DFT results

| Compound | Space group | Theory | Result |
|---|---|---|---|
| CaNiAs | P-6m2 | r2SCAN meta-GGA | unit cell volume 57.93 Å³; number of formula units Z 1; volume per atom 19.31 Å³ |
| Pt2Cu3Ga | C2/c | r2SCAN meta-GGA | cell volume (24 atoms) 318.2 Å³ |
| KYCu2P2 | P-3m1 | r2SCAN+rVV10 | unit-cell volume (6 atoms) 118.6 Å³ |
| YAu2 | I4/mmm | optB86b-vdW | volume of the conventional unit cell (6 atoms) 124.0 Å³ |
| Ag3Au8In | P2/m | r2SCAN meta-GGA | volume of the conventional unit cell (Z = 1) 212.9 Å³; volume per atom 17.74 Å³ |
| Cu2HgSiS4 | I-42m | DFT (PBEsol) | unit cell volume (Z = 2) 303.0 Å³ |
| Ge2SbAlTe5 | P3m1 | rev-vdW-DF2 | unit cell volume (9 atoms) 255.7 Å³ |
| marcasite-type ruthenium dinitride | - | PET-OMAD-S (machine-learned potential) | volume of the unit cell (Z = 2) 52.70 Å³ |
| rock-salt indium arsenide | Fm-3m | PBE+D3(BJ) | cell volume V (Z = 4) 182.4 Å³ |
| Ta2PdAu3 | P4mm | DFT (PBEsol) | conventional cell volume (Z = 1) 99.41 Å³ |
| BaIr2In9 | P6/mmm | MACE-MPA-0 (machine-learned potential) | cell volume V (12 atoms) 303.6 Å³ |
| YAs | P63/mmc | r2SCAN+rVV10 | unit-cell volume 119.5 Å³; number of atoms in the cell 4; volume per atom 29.88 Å³ |